DFT results

r²SCAN, at 300 K with vibrations gives rhombohedral Li$_4$ZnGa$_2$ (R3m, #160) a r2SCAN volume at 300 K including vibrational effects of 15.08 A^3/atom.

r²SCAN50 gives monoclinic Mg$_4$CdBeS$_3$Te$_3$ (Cm, #8) (remark: doubtful: it includes the strain energy of another functional's geometry) a mixing energy relative to Cd$_5$BeS$_3$Te$_3$ and Mg$_5$BeS$_3$Te$_3$ in the Cm structure of 10.40 meV/atom.

PBEsol gives FePt (P4/nmm) a lowest optical phonon frequency at Γ (imaginary shown as negative) of 63.41 1/cm.

r2SCAN predicts that hexagonal PaCoAl (P$\bar{6}$2m, #189) has a mean Bader atomic volume of protactinium of 21.0 Å3, a mean Bader atomic volume of cobalt of 19.8 Å3 and a mean Bader atomic volume of aluminum of 10.4 Å3.

r2SCAN predicts that tetragonal Ni$_8$P (I4/mmm, #139) has a (ρλ)_max (worst transport axis) of 8.86 ×10⁻¹⁶ Ω m² and a spin polarization of the current of 13 %.

r²SCAN+rVV10 predicts that tetragonal Sn$_4$AsTe$_3$ (P4/mmm, #123) has a reflectance at a wavelength of 450 nm of 73 %, a reflectance at a wavelength of 550 nm of 74 %, a reflectance at a wavelength of 633 nm of 77 % and a reflectance at a wavelength of 650 nm of 76 %.

r²SCAN+rVV10 gives a film of rhombohedral SnSb$_2$Te$_4$(0001) on rhombohedral KTbS$_2$(10$\bar{1}$1) a W$_{sep}$ of 0.227 J/m^2, a smallest cross-interface atomic separation of 3.23 Å and an interfacial dipole energy of 0.747 eV.

r2SCAN predicts that orthorhombic BaAgGa$_2$Ge (Imm2, #44) has an electric field gradient (EFG) V$_{zz}$ at barium nuclei of 3.53 ×10²¹ V/m², an EFG asymmetry (Ba) of 0.19, an unsigned quadrupole coupling constant (QCC) of Ba of 20.1 MHz, a position of the highest-frequency peak in the barium NQR spectrum of 10.1 MHz, an electric field gradient (EFG) V$_{zz}$ at silver nuclei of -5.23 ×10²¹ V/m² and an EFG asymmetry (Ag) of 0.77.